Calculated properties

compound & symmetry & functional & result \\
\hline
HfMnSe$_5$Sr$_2$ & No. 36 & r²SCAN+rVV10 & electron density of states mass 0.90 m_e; effective density of conduction states at 300 K 2.1e+19 per cm³; distance to the next conduction band of its spin 0.18 eV; hole mass 1.9 m_e; hole density of states mass 2.1 m_e; effective density of valence states at 300 K 7.7e+19 per cm³ \\
Cl$_5$Mn$_2$Tl & No. 63 & r²SCAN+U+rVV10 & electron density of states mass 5.0 m_e; effective density of conduction states at 300 K 2.8e+20 per cm³; distance to the next conduction band of its spin 0.00 eV; hole mass 14 m_e; hole density of states mass 12 m_e; effective density of valence states at 300 K 1.1e+21 per cm³ \\
orthorhombic β-NaO$_5$PV & - & r²SCAN+U & electron density of states mass 3.3 m_e; effective density of conduction states at 300 K 1.5e+20 per cm³; distance to the next conduction band of its spin 0.15 eV; hole mass 18 m_e; hole density of states mass 16 m_e; effective density of valence states at 300 K 1.7e+21 per cm³ \\
RbMg4Bi2Sb & P4/mmm & r²SCAN+rVV10 & electron density of states mass 0.41 m_e; effective density of conduction states at 300 K 6.5e+18 per cm³; distance to the next conduction band 0.08 eV; hole mass 0.54 m_e; hole density of states mass 1.5 m_e; effective density of valence states at 300 K 4.4e+19 per cm³ \\